Calculated properties

| formula | space group | theory | remark | result |
|---|---|---|---|---|
| Zr₂Ga | P6₃/mmc | r²SCAN+D3(BJ) | - | unit cell volume (Z = 2) 117.7 Å³ |
| Co₃Pt | Pmm2 | r²SCAN | - | volume of the unit cell (Z = 1) 48.32 Å³ |
| V₂TaSi₂ | P4/mbm | r²SCAN | - | unit cell volume 138.7 Å³; number of formula units Z 2 |
| Mn₂CuGa | P4/mmm | TM | - | cell volume V 50.17 Å³; number of atoms in the cell 4 |
| Cd₅ZnS₄Se₂ | Pmm2 | HSE | - | unit cell volume 307.6 Å³; number of atoms in the cell 12 |
| CaF2 | Pnnm | GGA-PBEsol | - | volume of the unit cell 94.08 Å³; number of atoms in the cell 6; volume per atom 15.68 Å³ |
| Sr₃As₂ | P3̄m1 | r²SCAN | doubtful: it relaxed to a cell whose proportions differ from the given one's by over 8% | unit cell volume 167.0 Å³; number of atoms in the cell 5 |
| Pb₂Cd₂SnSe₅ | P1̄ | r²SCAN | - | cell volume V (20 atoms) 528.9 Å³ |
| Rb2Se3O7 | P-1 | r²SCAN | - | conventional cell volume (Z = 2) 463.0 Å³; volume per atom 19.29 Å³ |
| CuCdGaS₃ | Cm | r²SCAN+rVV10 | - | volume of the conventional unit cell (Z = 2) 244.8 Å³ |
| Rb₅AgO₂Te | P4/mmm | HISS | - | unit-cell volume (9 atoms) 304.9 Å³; volume per atom 33.88 Å³ |
| Zn₅S₂Se₂Te | C2/m | GGA-PBEsol | - | cell volume V 370.1 Å³; number of atoms in the cell 20 |
| ThPb₃ | Pm3̄m | r²SCAN | - | unit-cell volume (Z = 1) 117.2 Å³ |
| LuRuCdH₆ | F4̄3m | GGA-PBEsol | - | conventional cell volume (Z = 4) 313.6 Å³ |
| H₄FeO₂Br₂ | C2/m | SevenNet-0 (machine-learned potential) | doubtful: it relaxed to a cell whose proportions differ from the given one's by over 8% | unit-cell volume (Z = 2) 282.3 Å³ |
| SrPd₂GaP | I4mm | r²SCAN | - | unit cell volume 188.3 Å³; number of atoms in the cell 10 |
| ScGaN₂ | R3̄m | PET-OMAD-S (machine-learned potential) | - | volume of the unit cell (hexagonal axes) 123.3 Å³; number of formula units Z 3; volume per atom 10.28 Å³ |
| Pb₄SSeTe₂ | P3m1 | MACE-MPA-0 (machine-learned potential) | - | cell volume (16 atoms) 643.9 Å³ |
| Ag₂HfWS₆ | R3 | GGA-PBE | - | cell volume (hexagonal axes, Z = 3) 616.7 Å³ |
| MnInAl2 | P4/nmm | r²SCAN | - | cell volume V 146.6 Å³; number of atoms in the cell 8 |
| HfTiV₂Pd₁₂ | I4/mmm | GGA-PBEsol | - | cell volume V 465.9 Å³; number of atoms in the cell 32 |
| CoGaSb₂ | P2₁/c | r²SCAN+rVV10 | - | volume of the unit cell 1570 Å³; number of formula units Z 20 |
| Zr3Rh2NiGa3 | P-62m | PET-OMat-S (machine-learned potential) | - | volume of the conventional unit cell (9 atoms) 150.9 Å³ |
| CaCu2SiSe4 | I222 | SOGGA | - | unit cell volume (Z = 2) 330.6 Å³ |
| Y₂CuO₄ | Cmce | GGA-PBEsol | - | cell volume (28 atoms) 343.1 Å³ |
| Ca8Pd | Fm-3m | vdW-DF-cx | - | conventional cell volume (Z = 4) 1366 Å³; volume per atom 37.94 Å³ |
| InGaB₃P₅ | Cm | r²SCAN | - | volume of the conventional unit cell 310.7 Å³; number of atoms in the cell 20; volume per atom 15.54 Å³ |
| Mg₂Zn₃S₂Te₃ | R3m | r²SCAN+rVV10 | - | cell volume V (hexagonal axes) 784.3 Å³; number of formula units Z 3; volume per atom 26.14 Å³ |
| ZrW₂O₈ | P2₁/m | r²SCAN+rVV10 | - | cell volume V 274.6 Å³; number of atoms in the cell 22 |
| TiRe₄RuN₂ | P6̄m2 | GGA-PBEsol | - | conventional cell volume 95.04 Å³; number of atoms in the cell 8 |
| Ge₉Si₇ | Cm | GFN1-xTB (tight binding) | - | unit-cell volume 744.4 Å³; number of formula units Z 2; volume per atom 23.26 Å³ |
| BaAg4La | F-43m | PET-OMat-S (machine-learned potential) | - | unit cell volume 608.9 Å³; number of formula units Z 4 |